According to r2SCAN, Ba₂Ca₂Ag₄AsP₃ (Cm) has a volume of the conventional unit cell of 569.0 Å³, a number of formula units Z of 2 and a volume per atom of 23.71 Å³.

At the r2SCAN level, Ba₂InTaO₆ (P4/mmm) shows a unit cell volume (Z = 1) of 144.2 Å³.

At the PBE level, Ba4Ga4SnSe12 (P-421c) shows a cell volume V of 1272 Å³, a number of formula units Z of 2 and a volume per atom of 30.28 Å³.

At the r2SCAN level, Li₄Mg (R3̄m) shows a cell volume V (hexagonal axes, 15 atoms) of 316.8 Å³.

According to r2SCAN, Mn3Co4Ga (P4/mmm) has a conventional cell volume (8 atoms) of 92.35 Å³.

At the HSE06 level, Ba2TiPoO6 (Fm-3m) shows a volume of the conventional unit cell (Z = 4) of 585.2 Å³.

According to PET-MAD-S 1.6 (machine-learned potential), Rb₂PdF₅ (P4/mmm) has a unit cell volume of 152.9 Å³ and a number of formula units Z of 1.

At the SevenNet-0+D3(BJ) (machine-learned potential) level, In2SeS (R3m) shows a conventional cell volume (hexagonal axes) of 332.5 Å³ and a number of formula units Z of 3.

According to r2SCAN+rVV10, PdIn₂GeTe₅ (P6₃/mmc) has a unit-cell volume (18 atoms) of 596.0 Å³ and a volume per atom of 33.11 Å³.

At the PBEsol level, Sr₂MgWO₆ (I4/m) shows a volume of the unit cell (Z = 2) of 246.0 Å³.

According to r2SCAN, GdIrSn (P6̄2m) has a cell volume (9 atoms) of 193.0 Å³.

According to PET-OMAD-S (machine-learned potential), Au₈AgIn₂ (C2/m) has a volume of the conventional unit cell (22 atoms) of 388.7 Å³.

According to PBEsol, Y₃Ag₂Ga (P4/mmm) has a unit cell volume (6 atoms) of 135.9 Å³.

According to PBE, Th₂NiTe (Pnma) has a unit cell volume (16 atoms) of 412.0 Å³.

According to r2SCAN+rVV10, KNaPaI6 (P-31c) has a unit cell volume of 802.4 Å³ and a number of formula units Z of 2.

At the HSE06 level, Ba₂TcH₇ (Cm) shows a unit cell volume of 283.6 Å³ and a number of formula units Z of 2.

At the SevenNet-0 (machine-learned potential) level, InGaAl₂O₆ (P1) shows a unit-cell volume of 111.2 Å³ and a number of formula units Z of 1.

At the GAM level, B2 NiAl (Pm3̄m) shows a conventional cell volume of 24.06 Å³, a number of atoms in the cell of 2 and a volume per atom of 12.03 Å³.

According to PBEsol, ordered Nb₃Mo₀.₅W₁.₅ (Amm2) has a volume of the unit cell of 332.7 Å³, a number of atoms in the cell of 20 and a volume per atom of 16.63 Å³.

According to r2SCAN, half-Heusler TiPtSn has a cell volume V (Z = 4) of 237.1 Å³.

According to r2SCANh, monoclinic LiBO₂ has a cell volume (16 atoms) of 146.6 Å³.

At the r2SCAN level, NaCuZnIn₂Te₅ (P2₁2₁2₁) shows a cell volume V (Z = 4) of 1239 Å³.

According to PBEsol, NbWO4 (Cmmm) has a unit cell volume (Z = 2) of 136.0 Å³.

At the r2SCAN level, Sc₃PdGaSn (I4/mmm) shows a cell volume of 476.9 Å³, a number of formula units Z of 4 and a volume per atom of 19.87 Å³.